r2SCAN gives AgTiSnS4 [Imma] a bulk modulus (K) of 72.8 GPa.